Computed values

- monoclinic Y₂C₂Te (C2/c): r2SCAN volume of the conventional unit cell 404.2 Å³, number of formula units Z 4
- monoclinic Al₃B₅N₈ (C2): PET-OMat-S (machine-learned potential) volume of the conventional unit cell 287.3 Å³, number of atoms in the cell 32
- orthorhombic Cu₂CdGeS₄: r2SCAN+D3(BJ)-ATM volume of the conventional unit cell (Z = 2) 312.7 Å³
- B2 CoAl: LDA volume of the conventional unit cell (2 atoms) 21.77 Å³, volume per atom 10.88 Å³
- NaVSb (Pmma): r2SCAN volume of the conventional unit cell 290.8 Å³, number of atoms in the cell 12, volume per atom 24.23 Å³
- rhombohedral Fe₄O₃S₃ (R32): PET-OMat-S (machine-learned potential) (remark: not the ground state) volume of the conventional unit cell (hexagonal axes) 436.3 Å³, number of atoms in the cell 30, volume per atom 14.54 Å³
- C40 TaSi2 (P6422): PET-MAD-S 1.6 (machine-learned potential) volume of the conventional unit cell 128.0 Å³, number of atoms in the cell 9
- monoclinic K₅AuCl₄ (C2/m): r2SCAN volume of the conventional unit cell (20 atoms) 644.8 Å³
- AlGa2PSb2 (Cm): r2SCAN volume of the conventional unit cell 313.6 Å³, number of formula units Z 2
- TlGa5O8F2 (C2/m): rev-vdW-DF2 volume of the conventional unit cell (64 atoms) 743.7 Å³, volume per atom 11.62 Å³
- orthorhombic LuTi₂AlGa₃ (Fmm2): r2SCAN volume of the conventional unit cell (28 atoms) 483.6 Å³
- tetragonal TaNbCo₅Ni (P4/mmm): PET-OMat-S (machine-learned potential) volume of the conventional unit cell (Z = 1) 96.83 Å³
- TaAs2 (P6422): PET-MAD-S 1.6 (machine-learned potential) volume of the conventional unit cell (9 atoms) 150.1 Å³, volume per atom 16.67 Å³
- orthorhombic CdSb (Pbca): LDA volume of the conventional unit cell (Z = 8) 441.3 Å³
- quartz (SiO₂) (P3₁21): rigid-ion Morse (force field) volume of the conventional unit cell 114.1 Å³, number of atoms in the cell 9, volume per atom 12.68 Å³
- tetragonal Na₂MgF₄ (I4/mmm): r2SCAN volume of the conventional unit cell (Z = 2) 173.5 Å³, volume per atom 12.39 Å³
- spinel Si₃N₄: r2SCAN+D3(BJ) volume of the conventional unit cell 458.0 Å³, number of atoms in the cell 56
- monoclinic In₆Se₇ (P2₁/m): LDA volume of the conventional unit cell 641.1 Å³, number of atoms in the cell 26, volume per atom 24.66 Å³
- tetragonal Ti₂FeAu₂ (I4/mmm): r2SCAN volume of the conventional unit cell 157.2 Å³, number of atoms in the cell 10
- orthorhombic UCoSi (Pnma): r2SCAN volume of the conventional unit cell 198.5 Å³, number of formula units Z 4, volume per atom 16.54 Å³
- monoclinic Cs₂BiSbO₄ (C2): PBE volume of the conventional unit cell (Z = 2) 410.9 Å³
- WP2 (Cmc21): PBE volume of the conventional unit cell (Z = 4) 178.8 Å³
- ThCr2Si2-type PuCo₂Si₂: r2SCAN volume of the conventional unit cell 146.6 Å³, number of formula units Z 2
- orthorhombic AgPtO₃ (Cmmm): HSE06 volume of the conventional unit cell 237.8 Å³, number of atoms in the cell 20